We ran r²SCAN on HfGaB4 (Immm) (on the lattice of AlGaB4) and found that its average nearest-neighbor distance is 1.968 Å and its average Hf-site bond length (12 nearest neighbors) is 2.426 Å.

When rhombohedral Ca2Zn12Ga5 intermetallic (No. 166) is calculated with r²SCAN, the Drude plasma energy ħΩ_p is 4.69 eV, the √⟨v_F²⟩ is 8.21 ×10⁵ m/s, the figure of merit ρ_0λ is 19.4 ×10⁻¹⁶ Ω m², the min. plasma freq. is 4.40 eV, the largest principal value of ω_p is 4.83 eV and the product of bulk resistivity and mean free path (ρ_0λ) along the optimal axis is 17.9 ×10⁻¹⁶ Ω m².

When electrons in Ba7SrTi8O24 (I4mm) is calculated with HSE06 + SOC, the thermoelectric power at 300 K and a carrier density of 1e+18 cm⁻³ is -518 μV K⁻¹, the thermoelectric power at 300 K and a carrier density of 1e+19 cm⁻³ is -322 μV K⁻¹, the thermoelectric power at 300 K and a carrier density of 1e+20 cm⁻³ is -146 μV K⁻¹ and the thermoelectric power at 300 K and a carrier density of 1e+21 cm⁻³ is -34 μV K⁻¹.

When rhombohedral thallium cerium neptunium selenide Tl3Ce3NpSe8 (No. 166) is calculated with r2SCAN+rVV10, the shortest Np–Se distance is 2.85 Å, the shortest Ce–Se distance is 2.96 Å and the shortest Tl–Se distance is 3.31 Å.

We ran HSE06 on rhombohedral barium palladium oxide BaPd4O8 (No. 166) and found that its calculated energy band gap is 1.38 eV.

We ran r2SCAN+rVV10 on the (112) surface plane of tetragonal Cu2BeGeTe4 (No. 121) and found that its surface energy per unit area is 0.51 J/m².

We ran MS0 on stannite Ag2CdGeSe4 (I-42m) and found that its mean atomic volume is 26.4 Å3/atom.

We ran r²SCAN on monoclinic PdPt2Au8 intermetallic (No. 12) and found that its formation energy from the elements is -0.02 eV atom⁻¹.

We ran r2SCAN and HSE06 on LiEu(SO4)2 (P-4n2) (remark: has imaginary modes) and found that its ε_∞ is 2.45, its refractive index is 1.57, its n_max − n_min is 0.036, its sub-gap reflectivity R is 0.049, its electronic polarizability volume is 13.8 Å³ per formula unit and its ω_LO,max is 1228 1/cm.

When monoclinic strontium lanthanum uranium nitride Sr3La2UN6 (No. 12) is calculated with r2SCAN shifted to the HSE06 gap, the refractive index in the long-wavelength limit is 2.57, the ε_∞ is 6.61, the RI at 589 nm is 2.88, the birefringence Δn at long wavelengths is 0.113, the birefringence Δn at 589 nm is 0.177 and the lowest photon energy with direct absorption coefficient α_dir ≥ 1 μm⁻¹ is 2.35 eV.

When rhombohedral sodium strontium vanadium oxide Na2SrV2O7 (No. 155) is calculated with r²SCAN, the E_hull is 71 meV atom⁻¹, the E_coh is 5.39 eV atom⁻¹ and the crystallographic density D_x is 2.61 g/cm3.

When cubic RbAu (rubidium auride) (No. 225) is calculated with r²SCAN, the magnetic moment per atom is 0.00 μ_B/atom.

When rhombohedral NaLaS2 (sodium lanthanum disulfide) (No. 166) is calculated with HSE06, the lowest Γ-point phonon frequency excluding acoustic modes (imaginary reported as negative) is 105.0 1/cm.

We ran r²SCAN on amorphous Co68B22P10 (remark: a learned potential made the glass) and found that its dens. is 7.850 g/cm3, its mean coordination is 11.6, its average bond distance is 2.370 Å and its ΔE_form is -0.0716 eV atom⁻¹.

When Ge2Sn5Si (Cmm2) (+3% biaxial strain in the (001) plane) is calculated with r²SCAN, the lowest Γ-point phonon frequency excluding acoustic modes (imaginary reported as negative) is 45.65 1/cm.

When rhombohedral Ba2Pt6GeAs (No. 166) is calculated with r²SCAN, the Drude plasma energy ħΩ_p is 3.41 eV, the √⟨v_F²⟩ is 4.92 ×10⁵ m/s, the figure of merit ρ_0λ is 22.3 ×10⁻¹⁶ Ω m², the min. plasma freq. is 2.24 eV, the largest principal value of ω_p is 3.87 eV and the product of bulk resistivity and mean free path (ρ_0λ) along the optimal axis is 17.6 ×10⁻¹⁶ Ω m².